{"compound": "BaSrS2", "space_group": "P4/mmm, tetragonal", "method": "r2SCAN+rVV10 shifted to the HSE06 gap", "refractive index at long wavelengths": 2.09, "electronic permittivity": 4.36, "refractive index at 589 nm": 2.18, "birefringence at long wavelengths": 0.000, "birefringence at 589 nm": 0.001, "Abbe number": 16}
{"compound": "ScTaRu2", "space_group": "Fm-3m", "method": "r²SCAN", "density [g/cm³]": 11.23, "energy above competing phases [meV/atom]": -58, "cohesive energy [eV/atom]": 6.80, "states at Fermi level [per eV per atom]": 0.10}